DFT results

Crystal, Method, Result
P-3m1 Li2CeP2(0001) on R-3c Al2O3(0001), r2SCAN+rVV10, work of separation 1.59 J/m²; shortest interatomic distance across the interface 1.86 angstrom; interface dipole -0.913 eV
"ZnO(0001)B [P63mc] with a ZrCl2(0001) [R3m] overlayer, lattice match 2", r2SCAN+rVV10, work of separation 0.486 J/m²; shortest interatomic distance across the interface 2.74 angstrom